First-principles data

PmNaTe2 (R-3m, #166) by r2SCAN+rVV10 → nearest-neighbour Pm–Te distance 3.15 angstrom, nearest-neighbour Na–Te distance 3.23 angstrom
AlIr2Y2 (C2/c, #15) by r2SCAN → Y 4d orbital occupancy per atom 2.0, normalized first moment of the occupied Y 4d projected density of states about EF -2.76 eV, Ir 5d orbital occupancy per atom 8.1, normalized first moment of the occupied Ir 5d projected density of states about EF -2.85 eV, Al 3p orbital occupancy per atom 2.2, normalized first moment of the occupied Al 3p projected density of states about EF -3.19 eV
HgTl2Rb2Br6 (C2/m, #12) by r2SCAN+rVV10 → E_hull 69 meV atom⁻¹, crystal binding energy relative to isolated atoms 2.63 eV per atom, crystal density 5.16 g/cm3, SOC-corrected formation energy -1.137 eV per atom
MgRh4Zn2Si (P4/mmm) by r2SCAN → unscreened Drude plasma frequency ħω_p 5.72 eV, smallest principal value of unscreened ħω_p 5.48 eV, lowest plasmon frequency 19.45 eV, solar absorptance of an opaque sample 42 %, visible light transmittance of a 10 nm film 25 %, hyperbolic window width 0.00 eV
Ge0.35Te0.31Se0.34 glass by r2SCAN with HSE06's shift (remark: a learned potential made the glass; this method failed a lab check: Tauc gap, between like materials) → computed band gap energy by the Tauc method 0.745 eV
huntite-type neodymium iron borate, (01-12) surface, half a plane of O termination above FeB, half a plane of O and O, from the bulk band edges by HSE06 (remark: 4f levels left out) → surface ionization energy 7.47 eV
Na3AgU2S6 (C2/m) by HSE06 → computed band gap Eg 2.21 eV
strontium oxyorthosilicate (I4/mcm, #140) by r2SCAN → E_hull 11 meV atom⁻¹, crystal binding energy relative to isolated atoms 5.91 eV per atom, crystal density 4.83 g/cm3
VTi2O6 (Pnnm, #58) by r2SCAN+U → effective mass of electrons along the crystallographic b axis 2.0 m_0, effective mass of electrons along the crystallographic c axis 3.2 m_0, electron effective mass along the a axis 17 m_0
Ba2GeSb4S10 (P42/mbc), K on Ba's site, in the growth that favours it most by r2SCAN+rVV10 with HSE06 band edges → formation energy for EF in the middle of the band gap -0.01 eV
glassy Fe0.73Ta0.11B0.16 by r2SCAN (remark: a learned potential made the glass) → mass per unit volume 9.025 g/cm3, average coordination number 12.235, mean bond length 2.544 angstrom, formation energy per atom 0.048 eV per atom
MgTiPd2Ga2 (P-3m1) by r2SCAN → principal EFG component Vzz at the Ga site 12.1 ×10²¹ V/m², Ga-site field-gradient asymmetry parameter 0.00, unsigned quadrupole coupling constant (QCC) of Ga 50.2 MHz, highest ν_NQR(Ga) 25.1 MHz
NiLi2O2 (Immm, #71) by r2SCAN+U shifted to the HSE06 gap → absorption threshold for vertical transitions at α = 1 μm⁻¹ 4.17 eV, computed absorption edge offset above Eg 0.39 eV, absorption threshold for vertical transitions at α = 10 μm⁻¹ 4.48 eV, optical absorption coefficient for vertical transitions at a wavelength of 589 nm 0.00 per μm, ideal solar cell efficiency for a 0.5 μm thick absorber with direct absorption only 0.0 %
C7H11N3O2S (P-1) by r2SCAN+rVV10 → modulus of rigidity (G) 7.4 GPa, Young's modulus (Y) 19.3 GPa, lateral contraction ratio ν 0.30, crystal density 1.57 g/cm3, bulk modulus under hydrostatic loading 14.6 GPa, A^U 10
La2Pd2O5(100) [P42/m]/MoS2(0001) [P63/mmc] interface by r2SCAN+rVV10 → interface separation energy 0.453 J m⁻², minimum interfacial distance 2.80 angstrom, dipole potential step across the interface -0.464 eV
V2Cu2BaO8 (I-42d, #122) by r2SCAN → ΔEf -2.21 eV per atom